Computed values

cubic Rb2KYF6; PBE; unit cell volume (Z = 4): 850.4 Å³
chalcopyrite cadmium silicon arsenide; r2SCANh; volume of the unit cell: 380.5 Å³; number of atoms in the cell: 16
In4BN3As2 (R3m); PET-MAD-S 1.6 (machine-learned potential); unit cell volume (hexagonal axes, Z = 3): 545.7 Å³
orthorhombic Ag2O3 (disilver trioxide) (Fdd2, No. 43); r2SCANh; unit cell volume (40 atoms): 496.8 Å³; volume per atom: 12.42 Å³
orthorhombic MgSn2S2Se (Immm, No. 71); PET-OMat-S (machine-learned potential); unit cell volume (12 atoms): 284.8 Å³
tetragonal BaPb2SnTe4 (P4/mmm, No. 123); HSE06; conventional cell volume (Z = 1): 291.7 Å³
Mg2Sc2Pd (I4/mmm); HISS; conventional cell volume (10 atoms): 213.8 Å³; volume per atom: 21.38 Å³
orthorhombic IrB (iridium monoboride) (Cmcm, No. 63); CHGNet 0.3.0 (machine-learned potential); cell volume (8 atoms): 84.51 Å³
tetragonal InSn (P4/mmm, No. 123); revPBE; unit cell volume: 58.37 Å³; number of atoms in the cell: 2; volume per atom: 29.18 Å³
orthorhombic RuPd3Ir2Si3 (Amm2, No. 38); r2SCAN+SOC; volume of the conventional unit cell: 253.4 Å³; number of atoms in the cell: 18
cubic Ca3Al2Si3O12 (Ia-3d, No. 230); r2SCAN, at 300 K with vibrations; cell volume V (160 atoms): 1682 Å³; volume per atom: 10.51 Å³
rhombohedral CdHfO3 (cadmium hafnate) (R3c, No. 161); r2SCAN; unit-cell volume (hexagonal axes, 30 atoms): 382.8 Å³
rhombohedral Au6CuSn12 (R-3, No. 148); r2SCAN; cell volume V (hexagonal axes, 57 atoms): 1457 Å³
monoclinic Cu4Si2SeSTe4 (Cm, No. 8); HSE06; volume of the unit cell (24 atoms): 569.7 Å³
tetragonal TiAuAg (I4mm, No. 107); r2SCAN; unit cell volume: 101.3 Å³; number of atoms in the cell: 6
tetragonal MgTaPtAu (P4mm, No. 99); r2SCAN; cell volume V: 66.37 Å³; number of atoms in the cell: 4
tetragonal Pb2SeS (P4/mmm, No. 123); PET-OMAD-S (machine-learned potential); cell volume: 108.4 Å³; number of atoms in the cell: 4
rhombohedral BaIn2SnO6 (R-3, No. 148); PBEsol; unit cell volume (hexagonal axes): 500.1 Å³; number of atoms in the cell: 30; volume per atom: 16.67 Å³
tetragonal WPd6Zn (P4/mmm, No. 123); MS-B86bl; unit cell volume (8 atoms): 116.5 Å³; volume per atom: 14.57 Å³
rhombohedral Ti16C5N3 (R-3m, No. 166); r2SCAN; cell volume (hexagonal axes): 933.8 Å³; number of atoms in the cell: 72
tetragonal FrCs4HBr4 (I4/m, No. 87); PET-MAD-S 1.6 (machine-learned potential); unit cell volume: 936.6 Å³; number of atoms in the cell: 20
monoclinic RaAm(PO4)2 (C2/c, No. 15); r2SCAN; volume of the unit cell: 639.8 Å³; number of atoms in the cell: 48
tetragonal CaCrSb (P4/nmm, No. 129); r2SCANh; cell volume (6 atoms): 150.0 Å³
Mg14Si5O24 (Pbam); AM05; unit cell volume: 857.3 Å³; number of formula units Z: 2
Ag2CdGeSe3Te (Cm); PET-OMAD-S (machine-learned potential); unit cell volume (Z = 2): 431.6 Å³
trigonal MgPaSbO6 (P-31c, No. 163); r2SCAN; unit cell volume (18 atoms): 223.2 Å³; volume per atom: 12.40 Å³
Fe3Al2Ge (P-3m1); PET-OMat-S (machine-learned potential); conventional cell volume: 70.67 Å³; number of formula units Z: 1
rhombohedral B6P (boron subphosphide) (R-3m, No. 166); r2SCAN+D3; unit-cell volume (hexagonal axes, 42 atoms): 362.9 Å³
trigonal RuRh (P-3m1, No. 164); r2SCAN; unit cell volume (4 atoms): 54.50 Å³; volume per atom: 13.62 Å³
hexagonal CaAu2In (P63/mmc, No. 194); r2SCAN; unit-cell volume (Z = 2): 177.5 Å³
Co2FeAl (Fm-3m); PBE; unit cell volume (16 atoms): 184.9 Å³; volume per atom: 11.55 Å³
BaSr2Au2Sb2 (Immm); PBE; volume of the unit cell: 450.1 Å³; number of atoms in the cell: 14